Computed values

With r2SCAN with HSE06 band edges, we obtain for the C_N defect in Li5La5Si4N12 (P-4b2, tetragonal) (at (0.21, 0.71, 0), Wyckoff 4g, synthesis conditions most conducive to this defect) a defect formation energy E^f for a mid-gap Fermi level of 1.61 eV.
With r2SCAN with HSE06 band edges, we obtain for the V_Mo defect in hexagonal molybdenum disilicide (at the chemical potential limit most favorable to the defect) a defect formation energy E^f for a mid-gap Fermi level of 1.63 eV.